1. Al4P2AsSb (space group No. 6): GGA-PBE volume of the unit cell (8 atoms) 189.3 Å³, volume per atom 23.66 Å³